According to Stillinger-Weber (force field), ordered Cd0.8Hg0.2S in P3m1, trigonal (+1.6% uniaxial strain along [0001]) has a ΔE vs. the undeformed cell of 2.066 meV atom⁻¹ and a tension-positive uniaxial stress of 1.665 GPa.
According to rigid-ion Morse (force field), GeSi2O6 in C222, orthorhombic (+2% uniaxial strain along [001]) has a ΔE vs. the undeformed cell of 1.652 meV atom⁻¹ and a tension-positive uniaxial stress of 1.836 GPa.
At the GGA-PBEsol level, GaBNP in P3m1, trigonal (+3% biaxial strain in the (0001) plane, other dimensions held) shows a ΔE vs. the undeformed cell of 25.87 meV atom⁻¹ and an average in-plane stress (σ_xx + σ_yy)/2 (tensile > 0) of 11.23 GPa.
According to DFT-LDA, TiSiC2 in P-4m2, tetragonal (-2.4% biaxial strain in the (110) plane, other dimensions held) has a ΔE vs. the undeformed cell of 18.33 meV atom⁻¹ and an average in-plane stress (σ_xx + σ_yy)/2 (tensile > 0) of -11.33 GPa.
At the r²SCAN level, cubic aluminum phosphide (+1% biaxial strain in the (001) plane) shows a ΔE vs. the undeformed cell of 1.746 meV atom⁻¹ and an average in-plane stress (σ_xx + σ_yy)/2 (tensile > 0) of 1.354 GPa.
At the PET-MAD-S 1.6 (machine-learned potential) level, fluorite calcium fluoride (+0.5% uniaxial strain along [001]) shows a ΔE vs. the undeformed cell of 0.146 meV atom⁻¹ and a tension-positive uniaxial stress of 0.671 GPa.
According to PET-OMat-S (machine-learned potential), silicon carbide in P3m1, trigonal (+1.5% biaxial strain in the (0001) plane) has a ΔE vs. the undeformed cell of 7.228 meV atom⁻¹ and an average in-plane stress (σ_xx + σ_yy)/2 (tensile > 0) of 6.984 GPa.
At the EAM (force field) level, B2 AgMg (+4.5% biaxial strain in the (001) plane, other dimensions held) shows a ΔE vs. the undeformed cell of 32.08 meV atom⁻¹ and an average in-plane stress (σ_xx + σ_yy)/2 (tensile > 0) of 5.112 GPa.
According to PET-OMat-S (machine-learned potential), γ-molybdenum monocarbide (-1.5% uniaxial strain along [11-20]) has a ΔE vs. the undeformed cell of 4.346 meV atom⁻¹ and a tension-positive uniaxial stress of -8.759 GPa.
At the GGA-PBEsol level, ordered Cd0.75Hg0.25S0.5Se0.5 in Pmm2, orthorhombic (+1.5% biaxial strain in the (100) plane, other dimensions held) shows a ΔE vs. the undeformed cell of 4.165 meV atom⁻¹ and an average in-plane stress (σ_xx + σ_yy)/2 (tensile > 0) of 1.789 GPa.
According to SevenNet-0 (machine-learned potential), Fe3Pt6Ni2Ag in C2/m (+2.4% biaxial strain in the (010) plane) has a ΔE vs. the undeformed cell of 14.65 meV atom⁻¹ and an average in-plane stress (σ_xx + σ_yy)/2 (tensile > 0) of 6.973 GPa.
At the GGA-PBE level, Cu6Hg3As4S12 in R3 (+1.5% uniaxial strain along [0001], other dimensions held) shows a ΔE vs. the undeformed cell of 1.212 meV atom⁻¹ and a tension-positive uniaxial stress of 1.349 GPa.
At the MACE-MPA-0 (machine-learned potential) level, lithium antimonide in Fm-3m, cubic (+1.6% uniaxial strain along [110], other dimensions held) shows a ΔE vs. the undeformed cell of 1.185 meV atom⁻¹ and a tension-positive uniaxial stress of 1.325 GPa.
At the GFN1-xTB (tight binding) level, ordered Sn0.25Si0.75 in P3m1, trigonal (-2.4% biaxial strain in the (0001) plane) shows a ΔE vs. the undeformed cell of 12.64 meV atom⁻¹ and an average in-plane stress (σ_xx + σ_yy)/2 (tensile > 0) of -3.384 GPa.
At the GGA-PBE level, cubic potassium tantalate (-1% biaxial strain in the (001) plane) shows a ΔE vs. the undeformed cell of 3.758 meV atom⁻¹ and an average in-plane stress (σ_xx + σ_yy)/2 (tensile > 0) of -4.959 GPa.
At the PET-OMAD-S (machine-learned potential) level, lead titanate in P4mm, tetragonal (+3% biaxial strain in the (001) plane) shows a ΔE vs. the undeformed cell of 11.28 meV atom⁻¹ and an average in-plane stress (σ_xx + σ_yy)/2 (tensile > 0) of 5.336 GPa.
According to GFN1-xTB (tight binding), ordered In0.5Ga0.5N in R-3m, rhombohedral (+2% uniaxial strain along [0001]) has a ΔE vs. the undeformed cell of 1.884 meV atom⁻¹ and a tension-positive uniaxial stress of 2.424 GPa.
According to GGA-PBEsol, YNaSe2 in R-3m, rhombohedral (-2.4% biaxial strain in the (0001) plane, other dimensions held) has a ΔE vs. the undeformed cell of 11.38 meV atom⁻¹ and an average in-plane stress (σ_xx + σ_yy)/2 (tensile > 0) of -3.092 GPa.
According to GGA-PBEsol, a freestanding sheet of arsenic trisulfide (+2% uniaxial strain in its plane, at right angles to a shortest lattice vector, other dimensions held) has a ΔE vs. the undeformed cell of 0.500 meV atom⁻¹ and an in-plane uniaxial stress (+ tensile, − compressive) of 0.177 N/m.
At the PET-OMAD-S (machine-learned potential) level, lutetium in P6_3/mmc, hexagonal (-2.25% uniaxial strain along [0001]) shows a ΔE vs. the undeformed cell of 3.923 meV atom⁻¹ and a tension-positive uniaxial stress of -2.063 GPa.
At the PET-OMAD-S (machine-learned potential) level, zinc-blende cadmium telluride (+2.4% biaxial strain in the (001) plane, other dimensions held) shows a ΔE vs. the undeformed cell of 10.16 meV atom⁻¹ and an average in-plane stress (σ_xx + σ_yy)/2 (tensile > 0) of 1.851 GPa.
At the PET-MAD-S 1.6 (machine-learned potential) level, MoTaHfC3 in C2/c, monoclinic (+1% uniaxial strain along [010]) shows a ΔE vs. the undeformed cell of 1.158 meV atom⁻¹ and a tension-positive uniaxial stress of 3.239 GPa.
According to PBE+D4, fcc aluminum (+0.75% biaxial strain in the (001) plane) (remark: doubtful: the k-mesh, or the interpolation on it, may be too coarse) has a ΔE vs. the undeformed cell of 1.293 meV atom⁻¹ and an average in-plane stress (σ_xx + σ_yy)/2 (tensile > 0) of 1.661 GPa.
At the RPBE level, ordered Sn0.5Ge0.5S0.5Se0.5 in R3m, rhombohedral (+3% biaxial strain in the (0001) plane) shows a ΔE vs. the undeformed cell of 10.66 meV atom⁻¹ and an average in-plane stress (σ_xx + σ_yy)/2 (tensile > 0) of 2.056 GPa.
According to MACE-MPA-0 (machine-learned potential), B2 PdCu in Pm-3m (-2% uniaxial strain along [110]) has a ΔE vs. the undeformed cell of 1.447 meV atom⁻¹ and a tension-positive uniaxial stress of -1.512 GPa.
At the GFN1-xTB (tight binding) level, face-centered cubic palladium (+1.5% biaxial strain in the (001) plane) shows a ΔE vs. the undeformed cell of -0.585 meV atom⁻¹ and an average in-plane stress (σ_xx + σ_yy)/2 (tensile > 0) of -0.061 GPa.
According to PET-OMat-S+D3(BJ) (machine-learned potential), 2H-aluminum nitride (+1% biaxial strain in the (0001) plane) has a ΔE vs. the undeformed cell of 2.935 meV atom⁻¹ and an average in-plane stress (σ_xx + σ_yy)/2 (tensile > 0) of 4.408 GPa.
According to rigid-ion Morse (force field), Mg2ZnO3 in I4/mmm (+2.25% biaxial strain in the (001) plane) has a ΔE vs. the undeformed cell of 8.788 meV atom⁻¹ and an average in-plane stress (σ_xx + σ_yy)/2 (tensile > 0) of 6.287 GPa.
At the PET-MAD-S 1.6 (machine-learned potential) level, rock-salt magnesium selenide (+3% uniaxial strain along [110], other dimensions held) shows a ΔE vs. the undeformed cell of 6.866 meV atom⁻¹ and a tension-positive uniaxial stress of 3.480 GPa.
At the EAM (force field) level, fcc platinum (-2.4% uniaxial strain along [110]) shows a ΔE vs. the undeformed cell of 3.275 meV atom⁻¹ and a tension-positive uniaxial stress of -3.048 GPa.
According to GGA-PBE, ordered Si0.5Ge0.5 in Pmma, orthorhombic (-1.5% biaxial strain in the (001) plane, other dimensions held) has a ΔE vs. the undeformed cell of 5.788 meV atom⁻¹ and an average in-plane stress (σ_xx + σ_yy)/2 (tensile > 0) of -2.851 GPa.
According to PET-OMAD-S (machine-learned potential), wurtzite gallium nitride (+1.5% biaxial strain in the (0001) plane, other dimensions held) has a ΔE vs. the undeformed cell of 7.008 meV atom⁻¹ and an average in-plane stress (σ_xx + σ_yy)/2 (tensile > 0) of 6.306 GPa.